According to r2SCAN meta-GGA, Tm5As2O10Cl (C2/m) (remark: 4f levels left out) has an energy above hull of 0.0 meV/atom and a density of 7.99 g/cm³.
According to r2SCAN meta-GGA, NaAcOCl2 (P4/nmm) has an energy above hull of 36 meV/atom, a cohesive energy of 4.92 eV/atom, a density of 4.91 g/cm³ and a formation energy with spin-orbit coupling of -2.911 eV/atom.
At the r2SCAN meta-GGA level, ScNbIr2Sb2 (Pmn21) shows an energy above hull of 0.0 meV/atom, a cohesive energy of 5.88 eV/atom, a density of 10.42 g/cm³ and a formation energy with spin-orbit coupling of -0.904 eV/atom.
According to r2SCAN+U, Mo<sub>2</sub>InCaO<sub>8</sub> (I-4) has an energy above hull of 60 meV/atom and a density of 5.41 g/cm³.
At the r2SCAN meta-GGA level, U<sub>2</sub>PdKS<sub>4</sub> (Cmcm) shows an energy above hull of 15 meV/atom, a cohesive energy of 5.08 eV/atom, a density of 6.54 g/cm³ and a formation energy with spin-orbit coupling of -1.607 eV/atom.
According to r2SCAN+rVV10, K3Pr2TbSe6 (C2/m) (remark: 4f levels left out) has an energy above hull of 3 meV/atom and a density of 4.73 g/cm³.
According to r2SCAN meta-GGA, PuNa2SbS4 (P2/m) has an energy above hull of 30 meV/atom, a cohesive energy of 3.81 eV/atom, a density of 4.79 g/cm³ and a formation energy with spin-orbit coupling of -1.329 eV/atom.
At the r2SCAN+rVV10 level, Cs2SiTeSeS (C2/m) shows an energy above hull of 1 meV/atom, a cohesive energy of 3.57 eV/atom, a density of 3.92 g/cm³ and a formation energy with spin-orbit coupling of -1.129 eV/atom.
At the r2SCAN+rVV10 level, Cs5AsS4Br2 (Amm2) shows an energy above hull of 86 meV/atom, a cohesive energy of 3.19 eV/atom and a density of 3.50 g/cm³.
According to r2SCAN meta-GGA, K2Cd2(SO4)3 (P212121) has an energy above hull of 0.0 meV/atom, a cohesive energy of 4.20 eV/atom and a density of 3.67 g/cm³. As measured, it has a density of 3.7 g/cm³ (orthorhombic, single crystal).
At the r2SCAN+rVV10 level, C22H20CoN6O10 (P-1) shows an energy above hull of 177 meV/atom, a cohesive energy of 5.13 eV/atom and a density of 1.79 g/cm³.
At the r2SCAN meta-GGA level, AlGaAg<sub>2</sub>O<sub>4</sub> (P-3m1) shows an energy above hull of 8 meV/atom, a cohesive energy of 4.74 eV/atom and a density of 6.80 g/cm³.
At the r2SCAN+rVV10 level, UAgBr<sub>5</sub> (C2/c) shows an energy above hull of 52 meV/atom, a cohesive energy of 3.59 eV/atom, a density of 5.49 g/cm³ and a formation energy with spin-orbit coupling of -1.220 eV/atom.
According to r2SCAN+U, PuBiSrO<sub>6</sub> (P-31c) has an energy above hull of 130 meV/atom and a density of 7.10 g/cm³.
At the r2SCAN+rVV10 level, C<sub>8</sub>H<sub>10</sub>O<sub>8</sub> (P2<sub>1</sub>/c) shows an energy above hull of 106 meV/atom, a cohesive energy of 4.90 eV/atom and a density of 1.75 g/cm³.
According to r2SCAN+U, RhMnLi<sub>4</sub>O<sub>6</sub> (C2) has an energy above hull of 12 meV/atom and a density of 4.53 g/cm³.
At the r2SCAN meta-GGA level, AcGeSbO<sub>6</sub> (P-31c) shows an energy above hull of 0.0 meV/atom, a cohesive energy of 5.38 eV/atom, a density of 6.88 g/cm³ and a formation energy with spin-orbit coupling of -2.375 eV/atom.
According to r2SCAN+U+rVV10, C12H18Mn3N4O18 (P-1) has an energy above hull of 115 meV/atom and a density of 2.22 g/cm³.
According to r2SCAN+rVV10, HfInCuTe<sub>3</sub> (P2<sub>1</sub>/m) has an energy above hull of 76 meV/atom, a cohesive energy of 4.06 eV/atom, a density of 7.30 g/cm³ and a formation energy with spin-orbit coupling of -0.551 eV/atom.
According to r2SCAN meta-GGA, ZnSeO<sub>4</sub> (Cmcm) has an energy above hull of 0.0 meV/atom, a cohesive energy of 3.59 eV/atom and a density of 4.75 g/cm³.
According to r2SCAN+U+rVV10, MnBaKBr<sub>5</sub> (C2/c) has an energy above hull of 119 meV/atom and a density of 3.37 g/cm³.
According to r2SCAN meta-GGA, Ag<sub>3</sub>SbI<sub>2</sub>F<sub>6</sub> (C2/m) has an energy above hull of 0.0 meV/atom, a cohesive energy of 3.17 eV/atom, a density of 5.35 g/cm³ and a formation energy with spin-orbit coupling of -1.583 eV/atom.
According to r2SCAN+rVV10, SrBi4S7 (Cm) has an energy above hull of 36 meV/atom, a cohesive energy of 3.57 eV/atom, a density of 6.02 g/cm³ and a formation energy with spin-orbit coupling of -0.656 eV/atom.
At the r2SCAN+rVV10 level, PdK<sub>2</sub>Br<sub>2</sub>Cl<sub>2</sub> (Pmm2) shows an energy above hull of 1 meV/atom, a cohesive energy of 3.19 eV/atom and a density of 3.26 g/cm³.